Simulation summary

We ran r²SCAN on intermetallic NbAuZnGa in Pmmm, No. 47 and found that its interband ε2 (3 eV) is 14 and its interband ε2 (5 eV) is 12.